{"compound": "Mo2S2SeTe", "system": "free-standing 2D crystal", "method": "G0W0+BSE", "binding energy of the lowest direct exciton [eV]": 0.491, "energy of the lowest bright exciton [eV]": 1.748}
{"compound": "ScTaFe2", "space_group": "P4/mmm", "method": "r2SCAN meta-GGA", "sizes of spin moments (with spin-orbit coupling, Fe) [μB]": 1.00}
{"compound": "rhombohedral MgBa2B2S6", "space_group": "R-3m, No. 166", "method": "r2SCAN meta-GGA", "density [g/cm³]": 3.43}
{"compound": "monoclinic NbSr2N3", "space_group": "C2/c, No. 15", "system": "free carriers (electrons)", "method": "r²SCAN with spin–orbit coupling", "Seebeck coefficient at 600 K (doping 1e+18 per cm³) [μV/K]": -763, "Seebeck coefficient at 600 K (doping 1e+19 per cm³) [μV/K]": -564, "Seebeck coefficient at 600 K (doping 1e+20 per cm³) [μV/K]": -366, "Seebeck coefficient at 600 K (doping 1e+21 per cm³) [μV/K]": -170}
{"compound": "monoclinic TlLi4SbO6", "space_group": "C2, No. 5", "method": "r²SCAN shifted to the HSE06 gap", "onset of direct absorption at 1 per μm [eV]": 4.25, "calculated onset above band gap [eV]": 0.60, "onset of direct absorption at 10 per μm [eV]": 4.71, "direct absorption at 589 nm [per μm]": 0.00, "efficiency of an ideal solar cell 0.5 μm thick by direct absorption [%]": 0.0}
{"compound": "Rb3Ti3P7S25", "space_group": "P63", "method": "r²SCAN+rVV10", "distance to the next valence band [eV]": 0.00}
{"compound": "Sr3Ga2P4", "space_group": "C2/c", "system": "at 300 K", "method": "r2SCAN meta-GGA", "lattice thermal conductivity [W/(m K)]": 2.3, "isotopically pure lattice thermal conductivity [W/(m K)]": 2.3, "lattice thermal conductivity in 100 nm grains [W/(m K)]": 1.5, "lattice thermal diffusivity [mm²/s]": 1.5, "isochoric heat capacity [MJ/(m³ K)]": 1.54, "heat capacity weighted anharmonic linewidth percent of frequency": 1.7}
{"compound": "monoclinic C12H24CaCl2N6O7", "space_group": "C2, No. 5", "method": "r²SCAN+rVV10", "formation energy [eV/atom]": -0.61}